Formula & Symmetry & Theory & Total magnetic moment per formula unit [μB] \\
\hline
tetragonal Ca$_4$Sb$_2$Te & No. 122 & r²SCAN+rVV10 & 0.00 \\